CoGe2F6 (space group C2/c) / r2SCAN+U shifted to the HSE06 gap / long-wavelength index of refraction 1.65 / ion-clamped dielectric constant 2.72 / refractive index at 589 nm 1.68 / zero-frequency electronic birefringence Δn(0) 0.047 / 589 nm birefringence 0.056 / Abbe number V_d 35
Al4C2SeS (space group I-4), Co dopant on an Al site (Co_Al) / r2SCAN with HSE06 band edges / 300 K emission peak width (FWHM) for capture of a VBM hole by the -1 charge state 0.34 eV
amorphous Al0.9Mg0.1O1.45/4H-SiC stack / r2SCAN with hybrid band edges (remark: a learned potential made the glass) / hole injection barrier 3.188 eV
TeSeF (space group P-1), 300 K / r2SCAN+rVV10 / median speed of heat-carrying phonons along the lowest-κ direction 0.92 km s⁻¹ / κ-weighted median phonon lifetime for transport along the least conductive direction 7.1 ps
amorphous Ge50Te38Sn12 / r2SCAN+rVV10 (remark: a learned potential made the glass; this method failed its lab check; its conductivities tend to be low) / thermal conductivity (Allen-Feldman, 100 K) 0.167 W m⁻¹ K⁻¹ / thermal conductivity (Allen-Feldman, 150 K) 0.176 W m⁻¹ K⁻¹ / thermal conductivity (Allen-Feldman, 200 K) 0.180 W m⁻¹ K⁻¹ / thermal conductivity (Allen-Feldman, 250 K) 0.182 W m⁻¹ K⁻¹ / thermal conductivity (Allen-Feldman, 400 K) 0.184 W m⁻¹ K⁻¹ / thermal conductivity (Allen-Feldman, 500 K) 0.185 W m⁻¹ K⁻¹
GeV4Te4S4 (space group F-43m) / DFT-r2SCAN / net magnetic moment μ 0.00 Bohr magnetons per atom
FeIn2TeSe3 (space group P1) / r2SCAN+rVV10 / shear modulus 16.3 GPa / modulus of elasticity 42.1 GPa / lateral contraction ratio ν 0.29 / crystallographic density D_x 5.39 g cm⁻³ / bulk modulus 33.0 GPa / universal anisotropy index A^U 1.6
crystalline MoZrC2 on amorphous HfO2 with 4.5 O/nm² between them / DFT-r2SCAN (remark: a learned potential made the glass) / work function of the separated electrode 5.079 eV
TlPrMo2O8 (space group P4/nnc), 300 K / DFT-r2SCAN / percentage ratio of third-order to harmonic forces under classical thermal sampling 14 / four-phonon percentage of the total scattering rate of heat-carrying phonons 17 / off-diagonal contribution to lattice thermal conductivity in percent 31
TiS (space group P-6m2) / GFN1-xTB (tight binding) / density of states N(E) averaged over approximately E_F ± 0.2 eV 2.121 states/eV per atom / average Fermi velocity 0.600 10⁵ m/s
C3H11ClNOP (space group P-1) / r2SCAN+rVV10 / ⟨q_Bader⟩(C) -0.65 e / ⟨q_Bader⟩(H) 0.20 e / ⟨q_Bader⟩(P) 3.22 e / ⟨q_Bader⟩(O) -1.53 e / ⟨q_Bader⟩(N) -1.18 e / ⟨q_Bader⟩(Cl) -0.78 e
Rb3CdPu2O9 (space group Cm) / DFT-r2SCAN / distance to the convex hull 44 meV/atom / atomization energy per atom 4.59 eV atom⁻¹ / crystallographic density D_x 7.05 g cm⁻³ / ΔH_f (incl. SOC) -2.306 eV atom⁻¹
Ba2PtZrO6 (space group Fm-3m), hole carriers / HSE06 with spin–orbit coupling / S (300 K, doping 1e+18 cm⁻³) 695 μV K⁻¹ / S (300 K, doping 1e+19 cm⁻³) 497 μV K⁻¹ / S (300 K, doping 1e+20 cm⁻³) 301 μV K⁻¹ / S (300 K, doping 1e+21 cm⁻³) 128 μV K⁻¹
Cs2CuVS4 (space group Fddd) / r2SCAN+rVV10 / distance to the convex hull 0.0 meV/atom / atomization energy per atom 4.12 eV atom⁻¹ / crystallographic density D_x 3.69 g cm⁻³
Zn4SeS3 (space group P-43m) / r2SCAN shifted to the HSE06 gap / long-wavelength index of refraction 2.33 / ion-clamped dielectric constant 5.42 / refractive index at 589 nm 2.43 / Abbe number V_d 17 / direct absorption onset at α = 1 μm⁻¹ 3.06 eV / theoretical energy difference ΔE (absorption onset minus band gap) 0.02 eV
rhombohedral RbLaO2(0001)/A-type Nd2O3(0001) heterojunction / r2SCAN+rVV10 with HSE06 band edges (remark: 4f levels left out) / valence band offset (film relative to the substrate) 3.77 eV / conduction band offset (film relative to the substrate) 3.25 eV